{"formula": "film of cubic Ni₃Si(110) on rhombohedral B₆As(101̄1)", "xc": "r2SCAN+rVV10 with HSE06 band edges", "remark": "this method failed a lab check: a barrier's change between two metals on one substrate", "electron barrier [eV]": 1.77, "hole barrier [eV]": 1.62}
{"formula": "aluminum contact on germanium, Al(001)/Ge(001), with arsenic replacing germanium at the interface", "case": "1.55·10¹⁴ at./cm²", "xc": "r2SCAN", "remark": "an idealized interface; this method failed its lab check", "electron barrier [eV]": 0.14, "hole barrier [eV]": 0.21}
{"formula": "film of cubic LuPd(100) on tetragonal Cu₂ZnGeSe₄(001)", "xc": "r2SCAN+rVV10 with HSE06 band edges", "remark": "this method failed a lab check: a barrier's change between two metals on one substrate", "electron barrier [eV]": 0.445, "hole barrier [eV]": 0.351}
{"formula": "film of cubic Al(110) on cubic Bi₁₂SiO₂₀(110), lattice match 3", "xc": "r2SCAN+rVV10 with HSE06 band edges", "remark": "this method failed a lab check: a barrier's change between two metals on one substrate", "electron barrier [eV]": 0.952, "hole barrier [eV]": 2.42}
{"formula": "NiGe(010)/Ge(001) interface with Te substituted for Ge", "case": "1.55·10¹⁴ at./cm²", "xc": "HSE06", "remark": "a lone dopant may differ; an idealized interface; the same calculation in r2SCAN failed its lab check", "electron barrier [eV]": 0.30, "hole barrier [eV]": 0.45}
{"formula": "amorphous Ga2O3 on GaN", "experimental value": "the interface of GaN with Ga2O3: conduction band offset 0.1 eV (Ga2O3's edge is the higher, polycrystalline Ga2O3, by oxidation, XPS Kraut method)", "xc": "r2SCAN with hybrid band edges", "remark": "a learned potential made the glass; this method failed a lab check: barrier for electrons", "electron barrier [eV]": 0.447}
{"formula": "film of cubic Cu(100) on orthorhombic SrZrO₃(010)", "xc": "r2SCAN+rVV10 with HSE06 band edges", "remark": "this method failed a lab check: a barrier's change between two metals on one substrate", "electron barrier [eV]": 1.69, "hole barrier [eV]": 3.62}
{"formula": "film of orthorhombic Pt₃Ge₂(001) on orthorhombic FeP₂(010)", "xc": "r2SCAN+rVV10 with HSE06 band edges", "remark": "this method failed a lab check: a barrier's change between two metals on one substrate", "electron barrier [eV]": 0.33, "hole barrier [eV]": 1.28}
{"formula": "film of tetragonal NbAs(103) on monoclinic Ta₂O₅(110)", "xc": "r2SCAN+rVV10 with HSE06 band edges", "remark": "this method failed a lab check: a barrier's change between two metals on one substrate", "electron barrier [eV]": 1.77, "hole barrier [eV]": 2.92}
{"formula": "interface between NiSi₂ and Si(110), with segregated La", "xc": "r2SCAN with HSE06 band edges", "remark": "this method failed its lab check", "electron barrier [eV]": 0.37, "hole barrier [eV]": 0.75}
{"formula": "film of trigonal Ag₂F(101̄0) on cubic SiC₂N₄(100)", "xc": "r2SCAN+rVV10 with HSE06 band edges", "remark": "this method failed a lab check: a barrier's change between two metals on one substrate", "electron barrier [eV]": 3.50, "hole barrier [eV]": 2.06}
{"formula": "interface between MnSi and Si(001)", "experimental value": "MnSi on Si: Schottky barrier for electrons 0.76 eV ((111) face, n-type Si, polycrystalline metal, photoresponse)", "xc": "r2SCAN with HSE06 band edges", "remark": "this method failed its lab check", "electron barrier [eV]": 0.57, "hole barrier [eV]": 0.55}